DFT (LDA) predicts that CrCo2Ni9 (space group P4/mmm) has a conventional cell volume of 121.3 Å³, a number of atoms in the cell of 12 and a volume per atom of 10.11 Å³. MS2 gives WCr3N4 (space group P-6m2) (remark: doubtful) a conventional cell volume of 69.05 Å³ and a number of formula units Z of 1. DFT (r2SCAN) gives YInO3 (space group P63/mmc) a conventional cell volume of 141.4 Å³, a number of formula units Z of 2 and a volume per atom of 14.14 Å³. HSEsol predicts that Mg3Pd4Cd2 (space group P-3m1) has a conventional cell volume of 147.5 Å³, a number of atoms in the cell of 9 and a volume per atom of 16.39 Å³. hybrid DFT (HSE06) gives Ga2GeTe (space group I-42d) a conventional cell volume of 428.3 Å³ and a number of formula units Z of 4. DFT (r2SCAN) predicts that RbGe (space group P-43n) has a conventional cell volume of 2326 Å³ and a number of atoms in the cell of 64. r²SCAN-L predicts that PdPtSn4 (space group P4/mmm) has a conventional cell volume (Z = 1) of 139.7 Å³. GAM gives YScO2 (space group R-3m) a conventional cell volume (hexagonal axes, 12 atoms) of 205.2 Å³. r²SCAN+D3(BJ) predicts that ZnTe (space group F-43m) has a conventional cell volume (Z = 4) of 221.8 Å³. PET-OMAD-S (machine-learned potential) gives ordered Sc0.625Al0.375N (space group Pmmm) a conventional cell volume (16 atoms) of 163.3 Å³ and a volume per atom of 10.21 Å³. EAM (force field) gives NiCu2 (space group I4/mmm) a conventional cell volume (6 atoms) of 69.21 Å³. DFT (r2SCAN) gives Ti2Al2CN (space group Imm2) a conventional cell volume of 145.9 Å³ and a number of formula units Z of 2. BLYP+D3(BJ) gives KLi2LaI6 (space group R3) a conventional cell volume (hexagonal axes) of 1075 Å³ and a number of formula units Z of 3. DFT (r2SCAN) predicts that SrNb8O14 (space group Pbam) has a conventional cell volume (46 atoms) of 566.3 Å³. PET-OMat-S (machine-learned potential) predicts that MgZr6Sn (space group P-6m2) has a conventional cell volume (Z = 1) of 179.8 Å³ and a volume per atom of 22.47 Å³. hybrid DFT (HSE06) predicts that Zn7Sb (space group P-6m2) has a conventional cell volume (Z = 1) of 142.3 Å³.